DFT results

compound	space group	case	functional	remark	result
Mg2 S1 Te1 (101)	#122	outermost layer a half-occupied layer of Mg, subsurface Te	r²SCAN+rVV10	-	surface energy σ 0.7 J m-2
Bi3 In1 S6	#36	-	r²SCAN + SOC	The undoped crystal's own electrons and holes change the coefficient by 10 μV/K or more up to 10¹⁸ per cm³ at 900 K, and the second set's often at heavier doping and lower temperature too. Those values hang on the gap, and on giving electrons and holes the same relaxation time. r2SCAN usually makes a gap too narrow. HSE06 gives these bands a gap of 1.46 eV	intrinsic carrier conc. (T = 600 K) 5.3e+15 cm^-3; intrinsic carrier conc. (T = 900 K) 4.3e+17 cm^-3
Ag2 In2 S3 Te1 (001)	#5	outermost layer S, subsurface In, from the bulk band edges	HSE	-	surface electron affinity 5.0 eV
ScV2Ru3	P4/mmm	-	r²SCAN	-	T$_{CW}$ 83 K
Ce1 Pa1 S3	#62	-	HSE	-	theoretical bandgap 0.0 eV
As1 O3 Sr1	#1	-	r²SCAN	-	average Bader charge of Sr 1.68 e; average Bader charge of As 2.24 e; average Bader charge of O -1.31 e
Cr1 Li1 O6 Si2	#15	-	r²SCAN+U+rVV10	-	theoretical smallest direct gap 3.75 eV
Cu2 Zn1	#65	-	r²SCAN	-	ε′(633 nm) -16; imaginary part of the dielectric function at 633 nm 2.6
Gd2S3-type Sc$_2$O$_3$ (100)	#62	8.4 Å thick layer	GGA-PBEsol	-	surface ionization energy 6.5 eV
orthorhombic BaSi2	Pnma	-	HSE06 + SOC	-	Seebeck coefficient S of the undoped material at 600 K 53 μV/K; Seebeck coefficient S of the undoped material at 900 K -67 μV/K
Ba8Ag	I4/mmm	-	r²SCAN	-	number of electrons in occupied 5p states per Ba atom 6.0; mean energy of the filled barium 5p states measured from the Fermi level -14.65 eV; number of electrons in occupied 4d states per Ag atom 9.9; mean energy of the filled silver 4d states measured from the Fermi level -4.32 eV
Al11 La1 Ni1	#12	-	r²SCAN	-	abs(C$_Q$) for Ni 4.15 MHz; highest nuclear quadrupole resonance frequency of nickel 2.09 MHz